Simulation summary

Calculations on monoclinic Au₄Ga₂Sn₅ in C2/m with r²SCAN yield a second-order elastic constant C11 of 91.1 GPa, a second-order elastic constant C12 of 74.5 GPa, a second-order elastic constant C13 of 63.9 GPa, a second-order elastic constant C22 of 70.5 GPa, a second-order elastic constant C23 of 57.9 GPa and a second-order elastic constant C33 of 100 GPa. With r²SCAN, we obtain for orthorhombic Al₂MgO₄ in Imma a second-order elastic constant C44 of 170 GPa, a second-order elastic constant C55 of 160 GPa and a second-order elastic constant C66 of 91.1 GPa. Calculations on monoclinic C₇H₅MgNO₅ in P2₁/c with r2SCAN+rVV10 yield a second-order elastic constant C46 of 1.4 GPa. With r²SCAN, we obtain for trigonal Ag₃C₆FeN₆ in P3̄1m a second-order elastic constant C11 of 23.9 GPa, a second-order elastic constant C12 of 10.5 GPa, a second-order elastic constant C13 of 41.2 GPa, a second-order elastic constant C33 of 131 GPa, a second-order elastic constant C44 of 23.5 GPa and a second-order elastic constant C15 of -10.0 GPa. With r2SCAN+rVV10, we obtain for orthorhombic AuLa₂Te in Cmcm a second-order elastic constant C11 of 91.2 GPa, a second-order elastic constant C12 of 38.5 GPa, a second-order elastic constant C13 of 60.3 GPa, a second-order elastic constant C22 of 112 GPa, a second-order elastic constant C23 of 44.1 GPa and a second-order elastic constant C33 of 93.2 GPa. Calculations on monoclinic MgYZn₁₁ in C2/m with r²SCAN yield a second-order elastic constant C11 of 125 GPa, a second-order elastic constant C12 of 58.3 GPa, a second-order elastic constant C13 of 47.6 GPa, a second-order elastic constant C22 of 147 GPa, a second-order elastic constant C23 of 67.6 GPa and a second-order elastic constant C33 of 153 GPa. Calculations on orthorhombic SbScZr₂ in Cmcm with r²SCAN yield a second-order elastic constant C44 of 39.4 GPa, a second-order elastic constant C55 of 67.5 GPa and a second-order elastic constant C66 of 41.3 GPa. Calculations on Y7Ni2Se2 in Imm2 with r²SCAN yield a second-order elastic constant C11 of 117 GPa, a second-order elastic constant C12 of 45.9 GPa, a second-order elastic constant C13 of 44.9 GPa, a second-order elastic constant C22 of 116 GPa, a second-order elastic constant C23 of 38.6 GPa and a second-order elastic constant C33 of 91.5 GPa. With r2SCAN+rVV10, we obtain for triclinic C₂₀H₄₀N₄P₂ in P1̄ a second-order elastic constant C11 of 16.0 GPa, a second-order elastic constant C12 of 5.2 GPa, a second-order elastic constant C13 of 6.9 GPa, a second-order elastic constant C22 of 28.1 GPa, a second-order elastic constant C23 of 5.1 GPa and a second-order elastic constant C33 of 22.8 GPa. With r2SCAN+U, we obtain for triclinic Fe₄Ni₃O₂₄P₆ in P1̄ a second-order elastic constant C11 of 293 GPa, a second-order elastic constant C12 of 80.8 GPa, a second-order elastic constant C13 of 65.4 GPa, a second-order elastic constant C22 of 208 GPa, a second-order elastic constant C23 of 78.4 GPa and a second-order elastic constant C33 of 159 GPa. With r2SCAN+rVV10 and r2SCAN, we obtain for hexagonal S₂Zr in P6₃mc a second-order elastic constant C11 of 141 GPa, a second-order elastic constant C12 of 29.1 GPa, a second-order elastic constant C13 of 9.4 GPa, a second-order elastic constant C33 of 34.1 GPa and a second-order elastic constant C44 of 6.5 GPa. With r2SCAN+U, we obtain for triclinic AlO₃Ti in P1 a second-order elastic constant C11 of 374 GPa, a second-order elastic constant C12 of 161 GPa, a second-order elastic constant C13 of 147 GPa, a second-order elastic constant C22 of 374 GPa, a second-order elastic constant C23 of 144 GPa and a second-order elastic constant C33 of 387 GPa.